ErSi deposited on 4H-SiC (000$\bar{1}$) was studied in r²SCAN with HSE06 band edges (remark: this method failed its lab check; 4f levels left out), where its Schottky barrier to the conduction band equals 2.20 eV and its Schottky barrier to the valence band equals 0.93 eV.
Within r²SCAN with hybrid band edges, a-Al$_{0.7}$B$_{0.3}$O$_{1.5}$ on GaN (remark: a learned potential made the glass; this method failed a lab check: barrier for electrons) is found to have an electron tunneling barrier of 3.351 eV.
Within r²SCAN+rVV10 with HSE06 band edges, cubic BaSe (100) covered by tetragonal Ir$_3$Si (001) (remark: this method failed a lab check: a barrier's change between two metals on one substrate) is found to have a Schottky barrier to the conduction band of 0.77 eV and a Schottky barrier to the valence band of 1.90 eV.
Within r²SCAN with HSE06 band edges, HfGe deposited on 3C-SiC (100) (remark: this method failed its lab check) is found to have a Schottky barrier to the conduction band of 0.35 eV and a Schottky barrier to the valence band of 1.87 eV.